DFT results

| Formula | Symmetry | System | Functional | Atomic volume [Å³/atom] |
|---|---|---|---|---|
| C12H16CdN2S8 | C2/m | -1.6% biaxial strain in the (010) plane | rVV10 | 14 |